orthorhombic Pt1 Rh2 Sb1 in Immm, orthorhombic was studied in r²SCAN, where its ε′(633 nm) equals -6.3 and its Im(ε) at 633 nm equals 26.
Within r²SCAN, tetragonal La1 Ni4 P3 in P4/mmm, tetragonal is found to have an ε′(633 nm) of -5.2 and an Im(ε) at 633 nm of 12.
Within r²SCAN, tetragonal Co1 Pd2 Ti1 in P4/mmm, tetragonal is found to have an ε′(633 nm) of 8.1 and an Im(ε) at 633 nm of 48.
Within r²SCAN, orthorhombic C2 Hf1 Nb2 in Immm, orthorhombic is found to have an ε′(633 nm) of 4.9 and an Im(ε) at 633 nm of 17.
orthorhombic Ir1 Rh1 Zr2 in Cmcm, orthorhombic was studied in r²SCAN, where its ε′(633 nm) equals 2.5 and its Im(ε) at 633 nm equals 21.
tetragonal Al1 B2 Co5 Mg2 in P4/mbm, tetragonal was studied in r²SCAN, where its ε′(633 nm) equals -0.27 and its Im(ε) at 633 nm equals 15.
hexagonal Al3 C8 V12 in P63/mcm, hexagonal was studied in r²SCAN, where its ε′(633 nm) equals 4.5 and its Im(ε) at 633 nm equals 24.
Ni2PdSe4 in P-1 was studied in r²SCAN, where its ε′(633 nm) equals -5.5 and its Im(ε) at 633 nm equals 17.